- Cu2MoO5 (space group #12), neutral oxygen-site vacancy, O-rich: r2SCAN formation energy 2.38 eV
- ordered Sn0.0625Si0.4375Ge0.5 (space group #156), neutral germanium-site vacancy (site 2 of 4), 32-atom host supercell, chemical potentials taken from the elemental phases: PBEsol formation energy 3.14 eV